Crystal	Space group	System	Method	Remark	Result
UNi2As2	P4/nmm	(100) surface, 8.3 Å film	DFT (LDA)	-	density of states N(E) averaged over approximately E_F ± 0.2 eV 2.038 states/eV per atom; spin polarization near E_F 73.48 %; largest atomic spin magnetic moment 1.905 μ_B
Ti2Rh	I4/mmm	+1.5% uniaxial strain along [001]	DFT (PBEsol)	-	density of states N(E) averaged over approximately E_F ± 0.2 eV 0.458 states/eV per atom; ⟨v_F⟩ 4.256 10⁵ m/s; strain energy E_s 1.749 meV atom⁻¹; applied uniaxial stress (σ > 0 for tension) 2.537 GPa
Ca6AuSb2	P-62m	(10-10) surface, 14.2 Å thick film	r²SCAN+SOC	doubtful: the k-mesh, or the interpolation on it, may be too coarse	density of states N(E) averaged over approximately E_F ± 0.2 eV 0.307 states/eV per atom
Sc3HfSn2C2	P3m1	-	DFT (LDA)	-	density of states N(E) averaged over approximately E_F ± 0.2 eV 0.337 states/eV per atom